DFT results

Task: estimate the r2SCAN meta-GGA result for CaNi2B2 (space group C2/c).
Answer: ΔE_hull 0.0 meV per atom, cohesion energy 5.17 eV per atom, Fermi-level density of states 0.21 per eV per atom, bare Sommerfeld coefficient 2.45 mJ/(mol K²) and theoretical density 4.91 g cm⁻³

In the lab, NbN (Fm-3m) shows a cohesive energy of 7.405 eV per atom (NaCl type) and a density of 8.47 g/cm³ (cubic, 298 K). In the lab, NbN (phase not stated) shows a Sommerfeld coefficient of 2.6 mJ/(mol K²) (low-temperature specific heat).
Q: What does r2SCAN meta-GGA give for cubic NbN (space group Fm-3m)?
A: The ΔE_hull is 231 meV per atom, the cohesion energy is 6.72 eV per atom, the Fermi-level density of states is 0.43 per eV per atom, the bare Sommerfeld coefficient is 2.02 mJ/(mol K²) and the theoretical density is 8.27 g cm⁻³.